DFT results

1. GaO5SrU (C2/c, #15): r²SCAN+U Vzz(Sr) 12.8 ×10²¹ V/m², Sr quadrupolar asymmetry parameter ηQ 0.36, magnitude of the Sr quadrupole coupling constant 94.7 MHz, highest Sr NQR frequency 15.6 MHz, Vzz(Ga) 3.02 ×10²¹ V/m², Ga quadrupolar asymmetry parameter ηQ 0.40
2. In3GaO6 (R-3), at 300 K: r²SCAN lattice contribution to the thermal conductivity 12 W/m·K, lattice thermal conductivity κl in the absence of isotopic disorder 12 W/m·K, lattice thermal conductivity κL for 100 nm grains 6.0 W/m·K, lattice thermal diffusivity (D_lat) 4.4 mm²/s, volumetric specific heat at constant volume 2.67 MJ/(m³ K), heat-capacity-weighted anharmonic phonon linewidth as a percentage of frequency 2.0
3. Ca4Pd (I4/mmm, #139): r²SCAN, for the best-conducting or the mean polarisation (remark: above a zero of ε1 at 4.25 eV that is too damped to count) lowest plasmon energy for the most conductive or the average polarisation 7.30 eV
4. Er substituting for Ni at the NiSi(010)/Si(001) interface, 1.69×10¹⁴ per cm²: r²SCAN (remark: another sort of site lies lower; a lone dopant may differ; an idealized interface; this method failed its lab check) n-type Schottky barrier ΦBn 0.34 eV, p-type Schottky barrier height 0.44 eV
5. cotunnite-type CaF2, V(F) center, site 4c at 0.48 0.25 0.84: r²SCAN with HSE06 band edges 0–0 transition energy for hole capture starting from charge state 0 7.39 eV, reorganisation energy λ for hole capture by a centre of charge 0 1.84 eV, mean phonon energy ħω for hole capture at q = 0 40 meV, HR factor S, lower limit (h⁺ capture, charge state 0) 45.9, classical activation energy for non-radiative capture of a hole by the defect with charge 0 4.19 eV, emission peak energy for radiative hole capture in charge state 0 5.55 eV
6. Ba2Cu3AgAs4 (P-4m2): r²SCAN (remark: metallic, and in good metals electrons carry most of the heat) bulk-to-shear modulus ratio 2.16, longitudinal sound velocity 4.13 km s⁻¹, vt 2.21 km s⁻¹, average sound velocity 2.46 km s⁻¹, Debye temperature θD 267 K, κph,min 0.63 W/m·K
7. CsTlLi2Br4 (I-42m): GGA-PBEsol B0 15 GPa
8. CuAu-ordered GaAs0.5P0.5, As 3d core level, reference: arsenic, in space group 166: r²SCAN VBM-referenced binding energy (BE) 40.36 eV, core-level shift -1.34 eV, core-level shift excluding final-state screening -1.69 eV, final-state contribution to the core-level shift 0.34 eV